Calculated properties

According to r²SCAN+rVV10, monoclinic Mn₃CoSb₂Te₂ in P2/m, monoclinic has a formation energy from the elements of -0.23 eV/atom. According to r²SCAN+rVV10, rhombohedral AlSbI₆ in R3̄, rhombohedral has a formation energy from the elements of -0.44 eV/atom. According to r²SCAN+rVV10, tetragonal CsAg₂Bi in I4₁/amd, tetragonal has a formation energy from the elements of -0.01 eV/atom. According to GGA-PBEsol, B2 CoBe has a formation energy from the elements of -0.32 eV/atom. At the r²SCAN level, Zr2I3Br3 in P-62m shows a formation energy from the elements of -1.37 eV/atom. At the r²SCAN level, rhombohedral NaGd(CN₂)₂ in R3̄m, rhombohedral shows a formation energy from the elements of -0.74 eV/atom. According to rev-vdW-DF2, orthorhombic thallium monobromide has a formation energy from the elements of -0.85 eV/atom. Experimentally, TlBr (Pm-3m) has a formation enthalpy of -172.5 kJ/mol, or -0.8939 eV/atom (298 K). According to GGA-PBEsol, hexagonal Sn₆SiO₈ in P6₃mc, hexagonal has a formation energy from the elements of -1.65 eV/atom.